formula & symmetry & functional & surface energy σ [J/m^2] \\
\hline
(101) Sr$_{2}$RuTaO$_{6}$ surface & #123 & DFT-r2SCAN & 1.2 \\